DFT results

SrAl2TiO6 in #123 by DFT (PBEsol) => cell volume (Z = 1) 98.77 Å³